{"formula": "Fe3PtNi4", "sg": "P4/mmm", "xc": "EAM (force field)", "unit-cell volume [Å³]": 90.33, "number of atoms in the cell": 8, "volume per atom [Å³]": 11.29}
{"formula": "La2Pd4GaGe3", "sg": "P-4m2", "xc": "r2SCAN", "conventional cell volume [Å³]": 194.6, "number of atoms in the cell": 10}
{"formula": "SnGeN2", "sg": "I-42d", "xc": "PET-MAD-S 1.6 (machine-learned potential)", "unit cell volume [Å³]": 230.7, "number of formula units Z": 4, "volume per atom [Å³]": 14.42}
{"formula": "Ba2CuTeO6", "sg": "C2/m", "xc": "PBE+D3", "cell volume [Å³]": 578.8, "number of formula units Z": 4}
{"formula": "ScBi2AlO6", "sg": "R3", "xc": "PBE", "unit cell volume (hexagonal axes) [Å³]": 382.6, "number of atoms in the cell": 30, "volume per atom [Å³]": 12.75}
{"formula": "Ba2InTaS6", "sg": "P21/c", "xc": "r2SCAN", "unit cell volume (Z = 2) [Å³]": 490.0}
{"formula": "In5P4Sb", "sg": "I-4", "xc": "PBEsol", "unit cell volume [Å³]": 539.9, "number of atoms in the cell": 20}
{"formula": "L10 AgAu", "xc": "EAM (force field)", "cell volume [Å³]": 33.50, "number of atoms in the cell": 2}
{"formula": "MoMnCoGa", "sg": "F-43m", "xc": "PBEsol", "unit cell volume (Z = 4) [Å³]": 196.3, "volume per atom [Å³]": 12.27}
{"formula": "ZnO", "sg": "P63/m", "xc": "HSE06", "cell volume [Å³]": 172.6, "number of atoms in the cell": 12}
{"formula": "Hg2GeBi4", "sg": "Pm", "xc": "r²SCAN+rVV10", "unit-cell volume (Z = 8) [Å³]": 1764}
{"formula": "LuAgOSe", "sg": "P4/nmm", "xc": "HSE06", "conventional cell volume [Å³]": 142.9, "number of formula units Z": 2, "volume per atom [Å³]": 17.87}
{"formula": "C2H6IBi", "sg": "Pbca", "xc": "r²SCAN+D3(BJ)", "unit cell volume (Z = 8) [Å³]": 1204}
{"formula": "KAgPtF6", "sg": "P312", "xc": "r²SCAN-L", "volume of the unit cell (9 atoms) [Å³]": 155.8, "volume per atom [Å³]": 17.31}
{"formula": "Tl2TiCl6", "sg": "Fm-3m", "xc": "r²SCAN+rVV10", "volume of the conventional unit cell (Z = 4) [Å³]": 915.1}
{"formula": "TiPtS3O", "sg": "Cm", "xc": "PBEsol", "unit cell volume (24 atoms) [Å³]": 428.9}